Computed values

[r²SCAN+rVV10] Zn5In4As4Te5 (#36): ionisation energy of a hydrogen-like donor = 7.7 meV, effective donor Bohr radius aD = 79.0 Å, ε_static (point-charge screening) = 11.8